Calculated properties

With DFT (r2SCAN), we obtain for Cu4SnSiS6 in Cm (-3.6% biaxial strain in the (001) plane) (remark: without LO-TO splitting) a highest Γ-point phonon frequency of 552 cm^-1.
With BLYP, we obtain for LiScNiSi in F-43m, cubic ((001) biaxial strain, ε = +1.2%) (remark: doubtful: the differences between the cells may be largely numerical noise or rounding; without LO-TO splitting) a highest Γ-point phonon frequency of 420 cm^-1.
Calculations on InTaSe2 in P-6m2 with DFT (r2SCAN) (remark: without LO-TO splitting) yield a highest Γ-point phonon frequency of 283 cm^-1.
With DFT (r2SCAN), we obtain for CaTiN2 in Pmmn, orthorhombic (remark: without LO-TO splitting) a highest Γ-point phonon frequency of 844 cm^-1.
With hybrid DFT (HSE06), we obtain for Zr3SnN in Cmcm, orthorhombic (remark: without LO-TO splitting) a highest Γ-point phonon frequency of 519 cm^-1.
Calculations on rubidium tellurate in I4/mmm, tetragonal with SevenNet-0 (machine-learned potential) (remark: without LO-TO splitting) yield a highest Γ-point phonon frequency of 656 cm^-1.
Calculations on HgZnS2 in I-42d, tetragonal (at 4.5 GPa) with DFT (LDA) (remark: without LO-TO splitting) yield a highest Γ-point phonon frequency of 388 cm^-1.
Calculations on Ba12Hf6Zr5TiO36 in C2/m, monoclinic with DFT (r2SCAN) (remark: without LO-TO splitting) yield a highest Γ-point phonon frequency of 801 cm^-1.